Compound	Symmetry	Case	Theory	Remark	Result
K2PuBr5	Pnma	-	r2SCAN+U	-	field gradient Vzz (K) 0.73 ×10²¹ V/m²; field gradient's asymmetry (K) 0.95; quadrupole coupling size (K) 1.07 MHz; highest NQR line (K) 0.607 MHz
zinc monoxide (ZnO)	-	Mo substitutional on Zn (Mo_Zn), growth conditions most conducive to defect formation	r2SCAN with HSE06 band edges	further charges may be stable	formation energy with Fermi level at valence band top (charge +4) -4.42 eV; formation energy with Fermi level at valence band top (charge +2) -2.63 eV